DFT results

## KTl (P63/mmc)
DFT-r2SCAN results
total magnetic moment: 0.00 μB/formula unit

## La2SbI2 (P-3m1)
r2SCAN+rVV10 results
magnetic moment per formula unit: 0.00 μB

## TiW2Mo2C5 (P3m1)
SCAN results
remark: another spin order may be lower
net magnetic moment: 0.63 μB/formula unit

## Y2MgMoO6 (Pmmn)
r2SCAN+U results
total magnetic moment per formula unit: 0.00 μB

## Mn5Fe2S8 (Amm2)
DFT-r2SCAN results
total magnetic moment: 5.00 μB per formula unit

## BiF3 (P-3m1)
r2SCAN+rVV10 results
net moment: 0.00 μB per formula unit

## Na2LuBiS4 (R-3m)
r2SCAN+rVV10 results
total spin moment per formula unit: 0.00 μB

## Sr2Zr3N5 (P63/mmc)
DFT-r2SCAN results
magnetic moment: 0.00 μB per formula unit

## LiBeSb (F-43m)
DFT-HSE06 results
total magnetic moment: 0.00 μB/formula unit

## CdCr2Al2O7 (C2/c)
PBE+U results
remark: another spin order may be lower
total spin moment: 6.0 μB/formula unit

## Ru2Al (P-3m1)
DFT-PBEsol results
remark: not the ground state
total spin moment: 1.00 μB/formula unit

## BaPbMnTiO6 (R3m)
r2SCAN+U results
magnetic moment: 0.00 μB per formula unit

## GdSi (Pnma)
vdW-DF2 results
remark: in its own antiferromagnetic order
total magnetic moment per formula unit: 0.00 μB

## SrB4S7 (Pmn21)
DFT-r2SCAN results
magnetic moment per formula unit: 0.00 μB

## Fe2Al5Ge3 (Amm2)
DFT-r2SCAN results
net moment: 0.05 μB/formula unit

## HgCdF4 (Pmc21)
optB86b-vdW results
net magnetic moment: 0.00 μB per formula unit

## Li3CrFe2O6 (C2/m)
DFT-r2SCAN results
total spin moment: 0.00 μB per formula unit

## β′-MoO3
r2SCAN+U results
magnetic moment: 0.00 μB/formula unit

## NaCr4Tc(CO)20(C2HNF2)3(CN)F2 (P1)
r2SCAN+rVV10 results
magnetic moment: 0.00 μB per formula unit

## Cs3Zr4Se8 (R3m)
r2SCAN+rVV10 results
magnetic moment per formula unit: 0.00 μB

## NaLi3Zn2Cl8 (R-3m)
r2SCAN+rVV10 results
net magnetic moment per formula unit: 0.00 μB

## SrTi6Rh4 (P4/nmm)
DFT-r2SCAN results
magnetic moment: 0.00 μB per formula unit

## BeSe (P63/mmc)
DFT-r2SCAN results
net moment: 0.00 μB per formula unit

## Y3AlO6 (R-3)
r2SCANh results
net magnetic moment per formula unit: 0.00 μB